Computed values

* Mg2ScZn (P4mm, #99): DFT (PBEsol) (remark: without LO-TO splitting) top zone-centre optical mode 239 cm^-1
* KOsCl6 (R-3): r2SCAN+rVV10 closest Os–Cl contact distance 2.30 Å, closest K–Cl contact distance 3.33 Å
* γ-Si3N4 (Fd-3m, #227): DFT (r2SCAN) static dielectric constant ε0 12 [expt.: Si3N4 (amorphous): static permittivity 7.2 (298 K)]
* NbVO4(110) surface (I41md, #109), terminated by 2 O, with NbV beneath: r2SCAN+U γ_surf 1.1 J/m²
* HgZn2Sb3 (P21/c, #14): Boltzmann equation in r2SCAN fractional contribution of intermode tunnelling to κph at T = 300 K from the phonon Boltzmann equation in r2SCAN 20.26 %, mean relative spectral width of the phonon modes at 300 K from Boltzmann transport theory at the r²SCAN level 5.10 %
* Pb3ZnS4 (P4/mmm, #123): PET-OMat-S (machine-learned potential) wavenumber of the lowest-lying optical phonon at the Brillouin zone centre (negative if imaginary) -149.5 cm^-1
* NaMgSnCl6 (P-31c, #163): r2SCAN+rVV10 abs(m_spin) on Sn (SOC) 0.27 Bohr magnetons, total spin mag. moment incl. SO coupling 1.00 μB per formula unit
* BaPdO2 (Cmcm): DFT (r2SCAN) (remark: elastically unstable) density ρ 6.49 g/cm3